| Crystal | Symmetry | System | Functional | Remark | Top optical phonon [cm-1] |
|---|---|---|---|---|---|
| CsP$_{4}$N$_{7}$ | No. 62 | - | DFT (r2SCAN) | without LO-TO splitting | 1356 |
| RbKNaP | No. 186 | - | DFT (r2SCAN) | without LO-TO splitting | 184 |
| Hg$_{3}$ZnS$_{2}$Te$_{2}$ | No. 25 | (001) in-plane biaxial strain of +1.2% | Stillinger-Weber (force field) | without LO-TO splitting | 403 |
| double perovskite Cs$_{2}$NaScF$_{6}$ | - | - | DFT (r2SCAN) | without LO-TO splitting | 481 |
| In$_{2}$NSb | No. 160 | - | PET-MAD-S 1.6 (machine-learned potential) | without LO-TO splitting | 554 |
| chalcopyrite AgAlSe$_{2}$ | No. 122 | - | B1WC | without LO-TO splitting | 365 |
| Y$_{3}$Cu$_{2}$In$_{3}$ | No. 189 | - | SevenNet-l3i5 (machine-learned potential) | without LO-TO splitting | 144 |
| Zr$_{2}$V$_{4}$Mo$_{2}$Si$_{3}$Ge | No. 5 | - | PET-OMAD-S (machine-learned potential) | without LO-TO splitting | 432 |
| Sr2Al2O5 | Ima2 | - | DFT (r2SCAN) | without LO-TO splitting | 879 |
| K$_{2}$Li$_{14}$Pb$_{3}$O$_{14}$ | No. 71 | - | DFT (r2SCAN) | without LO-TO splitting | 696 |
| Sr(OH)2·H2O | Pmc21 | - | r²SCAN+rVV10 | without LO-TO splitting | 3776 |
| SrIrO4 | C2/c | - | DFT (r2SCAN) | has imaginary modes; without LO-TO splitting | 779 |